compound & symmetry & theory & net magnetic moment μ [μB per atom] \\
\hline
ZnCoMnAs & I4$_{1}$/amd & DFT (r2SCAN) & 0.00 \\